First-principles data

Ag2BrI, 2D slab, two monolayers stacked with a 180° twist, iodine above bromine / SCAN (remark: doubtful) / ionization energy 6.32 eV